Q: What does PBEsol give for Cu2Rh3Lu3Mg in Amm2, no. 38?
A: The unit-cell volume (18 atoms) is 316.6 Å³ and the volume per atom is 17.59 Å³.

Task: estimate the HSE06 result for BaCdGa3 in I-4m2.
Answer: unit-cell volume 239.3 Å³, number of atoms in the cell 10 and volume per atom 23.93 Å³

Q: What does r2SCAN+SOC give for ordered Sn0.5Ge0.25Si0.25 in P3m1, no. 156?
A: The unit-cell volume is 223.7 Å³, the number of atoms in the cell is 8 and the volume per atom is 27.97 Å³.

Task: estimate the PBE result for Al2CuCo in P4/mmm, no. 123.
Answer: unit-cell volume 50.01 Å³ and number of atoms in the cell 4

Task: estimate the PBEsol result for NiLiOS in R3m, no. 160.
Answer: unit-cell volume (hexagonal axes) 132.0 Å³, number of atoms in the cell 12 and volume per atom 11.00 Å³

Q: What does r2SCAN+U give for V4Sc2O9 in P2/c, no. 13?
A: The unit-cell volume (Z = 4) is 640.8 Å³.

Task: estimate the rVV10 result for CO2 in Pnma.
Answer: unit-cell volume (12 atoms) 168.5 Å³

Task: estimate the r2SCAN result for zincblende VN.
Answer: unit-cell volume (Z = 4) 85.84 Å³

Task: estimate the PBE result for Hg2STe in P-4m2, no. 115.
Answer: unit-cell volume 127.1 Å³, number of formula units Z 1 and volume per atom 31.76 Å³

Task: estimate the PBE result for WP in P63mc, no. 186.
Answer: unit-cell volume (Z = 2) 65.64 Å³ and volume per atom 16.41 Å³

Task: estimate the PET-OMat-S (machine-learned potential) result for Ga3AlLa4O12 in P-1, no. 2.
Answer: unit-cell volume 239.6 Å³, number of formula units Z 1 and volume per atom 11.98 Å³

Q: What does rev-vdW-DF2 give for PbSr4Se5 in I4/m, no. 87?
A: The unit-cell volume (Z = 2) is 618.4 Å³ and the volume per atom is 30.92 Å³.

Task: estimate the r2SCAN+D3(BJ) result for ordered Hf0.5Zr0.5Se5 in Amm2, no. 38.
Answer: unit-cell volume (24 atoms) 626.5 Å³

Q: What does PBEsol give for Co3LuB2 in P6/mmm, no. 191?
A: The unit-cell volume is 61.70 Å³ and the number of formula units Z is 1.

Q: What does r2SCAN+U give for KInPu2Cl8 in P2/m?
A: The unit-cell volume is 405.0 Å³, the number of formula units Z is 1 and the volume per atom is 33.75 Å³.

Q: What does Stillinger-Weber (force field) give for Zn4HgSeTe4 in Cm, no. 8?
A: The unit-cell volume is 562.6 Å³ and the number of atoms in the cell is 20.

Q: What does r2SCAN give for Ag4SeTe in Pc?
A: The unit-cell volume is 261.8 Å³, the number of formula units Z is 2 and the volume per atom is 21.82 Å³.

Task: estimate the r2SCAN result for SnIn3Cu2Ni2 in Pmm2, no. 25.
Answer: unit-cell volume (8 atoms) 134.7 Å³

Q: What does PBEsol give for HfRb2Cl6 in R-3, no. 148?
A: The unit-cell volume (hexagonal axes, 27 atoms) is 772.5 Å³ and the volume per atom is 28.61 Å³.

Task: estimate the AM05 result for VSrF6 in R-3m, no. 166.
Answer: unit-cell volume (hexagonal axes) 308.7 Å³ and number of formula units Z 3

Task: estimate the r2SCAN result for SmMn3Sb3 in Cmcm.
Answer: unit-cell volume (28 atoms) 769.7 Å³

Q: What does LDA+U give for Zn4S2SeTe in R3m?
A: The unit-cell volume (hexagonal axes, 24 atoms) is 503.1 Å³.

Task: estimate the PET-OMat-S (machine-learned potential) result for Ti2Zr2CN3 in R3m, no. 160.
Answer: unit-cell volume (hexagonal axes, Z = 3) 266.3 Å³

Task: estimate the r2SCAN result for Be2EuP2 in P-3m1, no. 164.
Answer: unit-cell volume (5 atoms) 83.15 Å³